{"formula": "ScNiAuIn", "sg": "F-43m", "xc": "r2SCAN", "L*": 73, "redness (a*)": 4, "CIE b*": 7, "metric chroma C*_ab": 8}
{"formula": "ScAu4In", "sg": "C2/m", "xc": "r2SCAN", "L*": 82, "redness (a*)": 0.00, "CIE b*": 5, "metric chroma C*_ab": 5}
{"formula": "RhCu5Al6", "sg": "Cmmm", "xc": "r2SCAN", "L*": 83, "redness (a*)": -2, "CIE b*": 0.00, "metric chroma C*_ab": 2}
{"formula": "LaPd2Zn3", "sg": "P6/mmm", "xc": "r2SCAN", "L*": 78, "CIE b*": 12, "metric chroma C*_ab": 14}
{"formula": "MgAu6Zn8", "sg": "R-3", "xc": "r2SCAN", "L*": 81, "redness (a*)": 2, "CIE b*": -3, "metric chroma C*_ab": 3}
{"formula": "V3Rh3Ir2", "sg": "Immm", "xc": "r2SCAN", "L*": 86, "redness (a*)": 0.00, "CIE b*": -1, "metric chroma C*_ab": 1}
{"formula": "IrCu3Zn", "sg": "P21/m", "xc": "r2SCAN", "L*": 81, "redness (a*)": 0.00, "CIE b*": 1, "metric chroma C*_ab": 1}
{"formula": "NbMn2B4", "sg": "Immm", "xc": "r2SCAN", "L*": 78, "redness (a*)": 1, "CIE b*": 4, "metric chroma C*_ab": 4}
{"formula": "CaAl3Ge", "sg": "I4mm", "xc": "r2SCAN", "L*": 80, "redness (a*)": -3, "CIE b*": 1, "metric chroma C*_ab": 3}
{"formula": "Nb5Si4", "sg": "P63/mcm", "xc": "r2SCAN", "L*": 78, "redness (a*)": 0.00, "CIE b*": 5, "metric chroma C*_ab": 5}
{"formula": "La6Ge3I5", "sg": "C2/m", "xc": "r2SCAN+rVV10", "L*": 59, "redness (a*)": 1, "CIE b*": -1, "metric chroma C*_ab": 1}
{"formula": "Ta4RuC2", "sg": "Cmcm", "xc": "r2SCAN", "L*": 78, "redness (a*)": -3, "CIE b*": 3, "metric chroma C*_ab": 4}
{"formula": "TiTeSe", "sg": "P3m1", "xc": "r2SCAN+rVV10", "L*": 66, "redness (a*)": -2, "CIE b*": 3, "metric chroma C*_ab": 4}
{"formula": "Hf2TaFe", "sg": "P4/mmm", "xc": "r2SCAN", "L*": 79, "redness (a*)": 2, "CIE b*": 6, "metric chroma C*_ab": 7}
{"formula": "La2Pt6P", "sg": "C2/m", "xc": "r2SCAN", "L*": 77, "redness (a*)": 1, "CIE b*": 5, "metric chroma C*_ab": 6}
{"formula": "Sr2Zn2Sn", "sg": "C2/m", "xc": "r2SCAN", "L*": 76, "redness (a*)": -2, "CIE b*": -1, "metric chroma C*_ab": 2}
{"formula": "ScHfAu2Ga2", "sg": "P-6m2", "xc": "r2SCAN", "L*": 77, "redness (a*)": -2, "CIE b*": 8, "metric chroma C*_ab": 8}
{"formula": "Y2Ag3Ga", "sg": "Pmm2", "xc": "r2SCAN", "L*": 81, "redness (a*)": -1, "CIE b*": 14, "metric chroma C*_ab": 14}
{"formula": "Ti4Co7Ge6", "sg": "Im-3m", "xc": "r2SCAN", "L*": 79, "redness (a*)": -1, "CIE b*": 2, "metric chroma C*_ab": 2}
{"formula": "BaRuIn4", "sg": "Pmma", "xc": "r2SCAN", "L*": 78, "redness (a*)": 0.00, "CIE b*": 3, "metric chroma C*_ab": 3}
{"formula": "Y2RuIr", "sg": "Fm-3m", "xc": "r2SCAN", "L*": 71, "redness (a*)": 8, "CIE b*": 10, "metric chroma C*_ab": 13}
{"formula": "Y6SnS4", "sg": "Cmcm", "xc": "r2SCAN", "L*": 71, "redness (a*)": 5, "CIE b*": 4, "metric chroma C*_ab": 6}
{"formula": "Ti2Pd8Sb", "sg": "C2/m", "xc": "r2SCAN", "L*": 80, "redness (a*)": 0.00, "CIE b*": -1, "metric chroma C*_ab": 1}
{"formula": "V6GeAs", "sg": "Pm-3", "xc": "r2SCAN", "L*": 82, "redness (a*)": 1, "CIE b*": 1, "metric chroma C*_ab": 1}
{"formula": "BaCu", "sg": "R-3m", "xc": "r2SCAN+rVV10", "L*": 80, "redness (a*)": 6, "CIE b*": 16, "metric chroma C*_ab": 17}
{"formula": "Hf2Zr3NbN6", "sg": "C2/m", "xc": "r2SCAN", "L*": 93, "redness (a*)": -1, "CIE b*": 7, "metric chroma C*_ab": 7}
{"formula": "FeNp2N3", "sg": "Immm", "xc": "r2SCAN", "L*": 65, "redness (a*)": -2, "CIE b*": 3, "metric chroma C*_ab": 3}
{"formula": "Co2AlGe2", "sg": "P-3m1", "xc": "r2SCAN", "L*": 74, "redness (a*)": 0.00, "CIE b*": 5, "metric chroma C*_ab": 5}
{"formula": "Y3ScPd12", "sg": "P4/mmm", "xc": "r2SCAN", "L*": 77, "redness (a*)": -1, "CIE b*": -8, "metric chroma C*_ab": 8}
{"formula": "BaNb4O6", "sg": "P4/mmm", "xc": "r2SCAN", "L*": 71, "redness (a*)": -2, "CIE b*": 12, "metric chroma C*_ab": 13}
{"formula": "Sr2Pd6AuGe", "sg": "C2/m", "xc": "r2SCAN", "L*": 79, "redness (a*)": -2, "CIE b*": 3, "metric chroma C*_ab": 3}
{"formula": "Sr2RhPd3As4", "sg": "P-4m2", "xc": "r2SCAN", "L*": 75, "redness (a*)": 1, "CIE b*": 18, "metric chroma C*_ab": 18}